DFT results

compound	space group	case	functional	remark	result	experiment
Lu2Ni2In	-	(100) film, about 7 Å thick, with Y for the outermost Lu	BEEF-vdW	-	vacuum work function 3.33 eV	-
melt-quenched amorphous Al2O3–SiO2–Y2O3 (49.6 mol% Al2O3, 37.4 mol% SiO2, 13 mol% Y2O3)	-	-	r2SCAN+rVV10	a learned potential made the glass	material density 3.26 g/cm^3	-
Mo3Ta4	I4/mmm	-	r²SCAN	-	average partial charge on tantalum by Bader partitioning 0.44 e; average partial charge on molybdenum by Bader partitioning -0.58 e	-
Sc2InN	Cmcm	-	r²SCAN	-	single-crystal elastic constant C11 234 GPa; single-crystal elastic constant C12 43.2 GPa; single-crystal elastic constant C13 55.8 GPa; single-crystal elastic constant C22 171 GPa; single-crystal elastic constant C23 66.0 GPa; single-crystal elastic constant C33 237 GPa	-
spinel cadmium thioaluminate	-	-	r²SCAN	-	bulk elastic modulus 88 GPa	CdAl2S4 (defect chalcopyrite, I-4): bulk modulus 44.6 GPa (second-order Birch-Murnaghan fit, high-pressure X-ray diffraction)
KSbI4	C2/m	-	r2SCAN+rVV10	-	E above hull 47 meV atom⁻¹; cohesive energy (E_coh) 2.36 eV per atom; D_calc 4.35 g/cm^3; formation energy with SOC -0.758 eV per atom	-
B-vanadium pentoxide	C2/c	O 1s core level, reference: IrO2, in space group 136	r²SCAN	-	core-level binding energy referenced to the VBM 527.89 eV; XPS binding energy shift -2.11 eV; ΔBE (initial-state contribution) -2.67 eV; final-state screening contribution to the chemical shift 0.56 eV	-
xenotime yttrium phosphate	-	neutral O vacancy, μ_O at the O-rich limit	r²SCAN	-	E_form 5.30 eV	-
HoRhIn5	P4/mmm	-	r²SCAN	-	intraband plasma frequency 4.94 eV; Fermi velocity v_F (rms) 8.35 ×10⁵ m/s; product of electrical resistivity ρ and carrier mean free path λ 17.9 ×10⁻¹⁶ Ω m²; minimum unscreened plasma frequency 4.09 eV; maximum plasma frequency 5.31 eV; resistivity scaling figure of merit ρλ for the best axis 15.8 ×10⁻¹⁶ Ω m²	-
SnZnMgO4	Imma	-	r²SCAN	-	electron band mass 0.29 m0	-
CuRuLa2	Fm-3m	-	r²SCAN	-	Im ε_inter at ħω = 0.5 eV 15; Im ε_inter at ħω = 0.75 eV 33; Im ε_inter at ħω = 1 eV 51; Im ε_inter at ħω = 1.25 eV 24; Im ε_inter at ħω = 1.5 eV 23; Im ε_inter at ħω = 2 eV 24	-
InRu4Lu5	P4/mmm	-	r²SCAN	-	bulk elastic modulus 107 GPa	-
Co3VHf2	R-3m	-	r²SCAN	-	average partial charge on hafnium by Bader partitioning 1.39 e; average partial charge on vanadium by Bader partitioning 0.55 e; average partial charge on cobalt by Bader partitioning -1.11 e	-
ZnBeTa	Imma	(013) facet	r²SCAN	-	vacuum work function 4.27 eV	-
Ga2MgGeN4	I-42m	-	PET-MAD-S 1.6 (machine-learned potential)	-	bulk elastic modulus 175 GPa	-
In2AgAsS2	I-4m2	-	r2SCAN+rVV10	-	computed band gap 0.24 eV	-
AlCu2LaS4	I222	-	r²SCAN	-	bulk modulus 54.6 GPa	-
Pd5ScTe	P4/mmm	-	r2SCAN+SOC	-	electronic density of states near the Fermi level (within about 0.4 eV) 0.358 states/eV per atom	-
sodium tetrahydroxocuprate(II)	Pna21	-	r²SCAN	-	shear modulus 25.8 GPa; modulus of elasticity 63.9 GPa; Poisson's coefficient ν 0.24; D_calc 2.97 g/cm^3; bulk modulus 40.1 GPa; universal anisotropy factor A_U 0.22	-
La4Sb2AsSe	P2/m	-	r2SCAN+rVV10	-	single-crystal elastic constant C44 54.5 GPa; single-crystal elastic constant C55 54.7 GPa; single-crystal elastic constant C66 38.3 GPa; single-crystal elastic constant C15 -21.0 GPa; single-crystal elastic constant C25 20.2 GPa; single-crystal elastic constant C35 -0.6 GPa	-
AlZnIrCa	Cmc21	-	r²SCAN	-	optical absorption per unit volume of a small spherical particle in water between 400 and 700 nm 20 μm²/μm³; optical absorption per unit volume of a small spherical particle in water between 700 and 1350 nm 6.3 μm²/μm³	-
Nd4NI3Cl2	C2/m	-	r2SCAN+rVV10	-	volume per atom 30.2 Å3/atom	-
HfZrON2	I4mm	-	r²SCAN	-	ε_s 13.1	-
CoCr3	Pm-3n	-	r²SCAN	-	shear modulus 107 GPa; modulus of elasticity 252 GPa; Poisson's coefficient ν 0.18; D_calc 7.61 g/cm^3; bulk modulus 131 GPa; universal anisotropy factor A_U 0.21	-
WScSr2O6	P-1	-	r2SCAN+U shifted to the HSE06 gap	-	computed absorption threshold measured from the band-gap energy 1.50 eV; direct optical absorption onset E_onset at 10 μm⁻¹ 2.69 eV; absorption coefficient at 589 nm from direct transitions 0.33 per μm; η_max of an ideal 0.5 μm thick solar cell (direct transitions only) 9.0 %	-
PuFeSr2O6	P21/c	-	r2SCAN+U	-	E above hull 24 meV atom⁻¹; D_calc 6.98 g/cm^3; formation energy with SOC -2.934 eV per atom	-
lanthanum oxyfluoride	Pnma	-	r²SCAN	-	bulk elastic modulus 124 GPa	-
Sn3Tl2Te4	C2/m	-	r2SCAN+rVV10	-	main component V_zz of the EFG tensor at Tl -6.83 ×10²¹ V/m²; Tl quadrupolar asymmetry parameter η_Q 0.38	-
TiAu2F6	P-31m	-	PET-MAD-S 1.6+D3(BJ) (machine-learned potential)	-	volume per atom 13.4 Å3/atom	-
Ti2AlB2	Cmmm	-	r²SCAN	-	reflectivity at 450 nm 49 %; reflectivity at 550 nm 45 %; reflectivity at 633 nm 48 %; reflectivity at 650 nm 48 %	-
Tl3K5O	Cmcm	-	r²SCAN	-	ΔE(VB1–VB2) 0.00 eV	-
LaCoC	P21/c	-	r²SCAN	-	ΔH_f -0.20 eV per atom	-